{"compound": "Cs2MnPdCl6", "space_group": "P4/mmm", "method": "r²SCAN+U", "density [g/cm³]": 4.07, "energy above competing phases [meV/atom]": 21, "states at Fermi level [per eV per atom]": 0.09}
{"compound": "cubic Ba₂CoTeO₆", "space_group": "Fm3̄m", "method": "a learned potential, quasi-harmonic to first order, on a structure that the potential relaxed and DFT didn't", "mean linear thermal expansion at 300 K by a learned potential [10⁻⁶/K]": 10.3, "mean linear thermal expansion from 300 to 1000 K by a learned potential [10⁻⁶/K]": 11.5, "mean Grüneisen parameter at 300 K by a learned potential": 1.69, "thermal pressure coefficient at 300 K by a learned potential [MPa/K]": 4.22, "thermal expansion along a at 300 K by a learned potential [10⁻⁶/K]": 10.3, "thermal expansion along b at 300 K by a learned potential [10⁻⁶/K]": 10.3}